formula, space group, theory, remark, result
monoclinic BaBiO3, #12, r²SCAN+D4, -, unit cell volume 330.6 Å³; number of atoms in the cell 20; volume per atom 16.53 Å³
HfTe, I41md, sX-LDA, -, unit cell volume 175.4 Å³; number of formula units Z 4
rhombohedral Rb2K2BeAs2, #166, PET-OMAD-S (machine-learned potential), -, "unit cell volume (hexagonal axes, 21 atoms) 747.0 Å³"
orthorhombic NiSn, #59, DFT-LDA, -, unit cell volume (Z = 2) 62.88 Å³
monoclinic Rb2Ni2Ta4O13, #12, PBE+U, -, unit cell volume (Z = 2) 604.4 Å³
delta-TiH2, -, vdW-DF3-opt2, -, unit cell volume (Z = 4) 85.08 Å³
cubic PdCuIn2, #225, DFT (PBEsol), -, unit cell volume (16 atoms) 268.9 Å³
ZnSnO3, R32, DFT (PBE), -, unit cell volume (hexagonal axes) 353.7 Å³; number of formula units Z 6; volume per atom 11.79 Å³
SrCaMgPSb, Cmc21, r2SCAN meta-GGA, -, unit cell volume 573.5 Å³; number of atoms in the cell 20
tetragonal MgPtPd2, #123, PET-OMat-S (machine-learned potential), -, unit cell volume 62.29 Å³; number of formula units Z 1
cubic Cu3CdTi4O12, #204, revPBE+D3, -, unit cell volume (Z = 2) 405.6 Å³
galena (PbS), -, DFT (PBEsol), -, unit cell volume 204.8 Å³; number of atoms in the cell 8; volume per atom 25.60 Å³
orthorhombic Ni5Al3, #65, HSE06 hybrid DFT, -, unit cell volume 181.4 Å³; number of formula units Z 2
α-W2C, #164, r2SCAN meta-GGA, -, unit cell volume (Z = 1) 37.47 Å³
tetragonal TaCuAl2, #139, WC, -, unit cell volume (8 atoms) 121.9 Å³
hexagonal TaMo2C, #194, r2SCAN meta-GGA, -, unit cell volume (8 atoms) 112.4 Å³
α-CuInSe2, -, SevenNet-l3i5+D3(BJ) (machine-learned potential), -, unit cell volume 390.6 Å³; number of atoms in the cell 16
Cs2Ag2I3Cl3, Fmm2, MACE-MPA-0+D3(BJ) (machine-learned potential), -, unit cell volume 1395 Å³; number of atoms in the cell 40
MgTiWB6, R3m, DFT (PBE), -, unit cell volume (hexagonal axes) 235.7 Å³; number of formula units Z 3; volume per atom 8.730 Å³
tetragonal Sc6CoNi3Zn2, #107, HISS, "doubtful: the cells may be in different spin or electronic states, so their differences needn't come from the stated change", unit cell volume (Z = 2) 395.0 Å³
rhombohedral SnSi3, #160, GFN1-xTB (tight binding), -, unit cell volume (hexagonal axes) 289.5 Å³; number of formula units Z 3
rhombohedral Co2CuAl2, #160, DFT (PBEsol), -, "unit cell volume (hexagonal axes, 15 atoms) 186.3 Å³"
α-MnMoO4, -, r²SCAN+U, -, unit cell volume (Z = 8) 690.2 Å³; volume per atom 14.38 Å³
rhombohedral Mn5CoNi, #160, HSE06 hybrid DFT, -, "unit cell volume (hexagonal axes, 21 atoms) 214.1 Å³"